Computed values

Q: What does r²SCAN give for Rb3MnNiO4 in Cmcm (remark: another spin order may be lower)?
A: The magnetic moment is 4.00 μB/formula unit.

Q: What does r²SCAN+U give for Ti₃O₄ in P1̄, No. 2?
A: The total magnetic moment is 0.00 μB/formula unit.

Q: What does r²SCAN give for Zr₂₀Cd₇Ga₅N₁₂ in P3m1, No. 156?
A: The total spin moment is 0.00 μB per formula unit.

Task: estimate the GGA-PBEsol result for MnVAs₂ in P3̄m1, No. 164 (remark: other calculations of this phase find no net moment).
Answer: net moment 2.79 μB/formula unit

Q: What does GGA-PBE give for TiSn2O6 in P42/mnm?
A: The total magnetic moment is 0.00 μB per formula unit.

Task: estimate the r²SCAN result for Mg₃H in P6₃/m, No. 176.
Answer: total spin moment per formula unit 0.00 μB

Task: estimate the r²SCAN result for YRhAg in Cmcm, No. 63.
Answer: net moment per formula unit 0.00 μB

Task: estimate the r²SCAN+U+rVV10 result for Na3VBr6 in C2.
Answer: magnetic moment 2.0 μB per formula unit

Q: What does PBEsol+SOC give for V₂Fe₃Al in P4/mmm, No. 123 (remark: other calculations of this phase find no net moment)?
A: The net magnetic moment per formula unit is 0.87 μB.

Task: estimate the r²SCAN result for TiSi₂N₄ in P3̄m1, No. 164.
Answer: net moment 0.00 μB per formula unit

Q: What does r²SCAN give for PdMn₇ in Fm3̄m, No. 225 (remark: doubtful; another spin order may be lower)?
A: The total magnetic moment is 19.14 μB/formula unit.

Task: estimate the PBE+U result for Rb2Ni6O7 in Pnnm.
Answer: total magnetic moment per formula unit 0.00 μB

Q: What does r²SCAN+rVV10 give for NaGe2N3 in Cmc21?
A: The total spin moment is 0.00 μB/formula unit.

Q: What does r²SCAN+U give for Rb2Pu3O8(TeO3)2 in P-1?
A: The net magnetic moment is 6.00 μB/formula unit.

Q: What does r²SCAN give for Hg₂Zn in Pnnm, No. 58?
A: The net moment is 0.00 μB per formula unit.

Q: What does r²SCAN give for BaMnNiP2 in P4/nmm?
A: The magnetic moment is 0.00 μB/formula unit.